| Compound | Space group | System | Functional | Result |
|---|---|---|---|---|
| β-ZrNI | - | atomically thin sheet, 1-layer slab | PBE+D3(BJ) | energy of cleavage 0.35 J/m² |
| InAlTeO6 | P312 | - | DFT-HSE06 | ΔE_f -1.61 eV/atom |
| L12 Ag3Mg | - | - | linear response in PBEsol | electron-phonon coupling strength 0.18 |
| triclinic Na4SiO4 | #2 | - | evGW0 from r2SCAN | minimum direct band gap (evGW0) 7.25 eV |